Computed values

FeTiV4O12 in C2, #5 | HSE06 | computed band gap Eg: 1.65 eV
Zr3Au4Sn4 in I-42m, #121 | r2SCAN | magnetic moment per atom: 0.00 μ_B/atom